DFT results

Task: estimate the PBEsol result for AgSc2C [R-3m].
Answer: Debye temperature derived from elastic moduli 363.9 K

Q: What does r2SCAN give for InPbAg2F8 [P-1]?
A: The average Bader volume of Ag is 17.0 Å³, the average Bader volume of Pb is 20.6 Å³, the average Bader volume of In is 11.3 Å³ and the average Bader volume of F is 13.6 Å³.

Task: estimate the r²SCAN+U+rVV10 result for Mn3SnCl8 [R-3m].
Answer: energy separation to the next valence band of the same spin 0.06 eV

Task: estimate the r²SCAN+rVV10 and r²SCAN result for NiKPS4 [P42/mnm].
Answer: electron Fröhlich coupling constant 1.58, electron polaron stabilization energy 43 meV, polaron effective mass m*_p (electron) 1.3 m_e, Fröhlich electron-phonon coupling parameter for holes 3.96 and hole polaron stabilization energy 111 meV

Task: estimate the HSE06 result for FeCs3S4 [I4/mmm] (remark: not the ground state; doubtful: two programs disagree under PBEsol).
Answer: maximum site-projected spin moment 3.353 μ_B

Q: What does HSE06 + SOC give for AuAgBaGeSe4 [C2]?
A: The thermoelectric power of the undoped crystal along its lowest-resistivity direction at 600 K is 373 μV/K, the thermoelectric power of the undoped crystal along its lowest-resistivity direction at 900 K is 262 μV/K, the intrinsic Seebeck coefficient along the second most conductive axis at 600 K is -103 μV/K, the intrinsic Seebeck coefficient along the second most conductive axis at 900 K is -65 μV/K, the undoped Seebeck coefficient along the third-best conducting direction at 600 K is -95 μV/K and the undoped Seebeck coefficient along the third-best conducting direction at 900 K is -74 μV/K.

Q: What does r²SCAN shifted to the HSE06 gap give for PtBa4O6 [R-3c]?
A: The static refractive index n(0) is 2.09, the ion-clamped dielectric constant is 4.39, the index of refraction n for 589 nm light is 2.16, the optical anisotropy Δn in the long-wavelength limit is 0.026, the birefringence at 589 nm is 0.030 and the constringence is 24.

Task: estimate the HSE06 result for ordered Mg0.5Cd0.5Pt [I4/mmm].
Answer: bulk modulus B 144 GPa

Q: What does PBEsol give for Cu2Zr2GeSiSb2 [P-4m2]?
A: The density of states within about 0.2 eV of the Fermi energy is 0.226 states/eV per atom, the arithmetic mean of the Voigt and Reuss shear moduli is 55.60 GPa, the VRH-averaged elastic modulus E is 143.7 GPa, the elastic stiffness constant C11 is 196.3 GPa, the elastic stiffness constant C12 is 86.99 GPa and the elastic stiffness constant C13 is 89.41 GPa.

Q: What does r2SCAN give for the (201) surface plane of strontium triarsenide (SrAs3) [C2/m]?
A: The surface energy γ is 0.6 J/m².

Task: estimate the r²SCAN+rVV10 result for AgSb [Cmcm].
Answer: number of electrons in occupied 4d states per Ag atom 9.8, centre of gravity of the occupied Ag 4d states with respect to the Fermi energy -4.95 eV, number of electrons in occupied 5s states per Sb atom 1.8, centre of gravity of the occupied Sb 5s states with respect to the Fermi energy -9.11 eV, number of electrons in occupied 5p states per Sb atom 3.4 and centre of gravity of the occupied Sb 5p states with respect to the Fermi energy -3.22 eV

Task: estimate the r2SCAN result for InPS4 [I-4].
Answer: conduction-band effective mass 0.59 m_e